First-principles data

According to SevenNet-l3i5 (machine-learned potential), sodium aluminum germanide (NaAlGe) (P4/nmm) has a volume of the unit cell of 129.7 Å³ and a number of atoms in the cell of 6.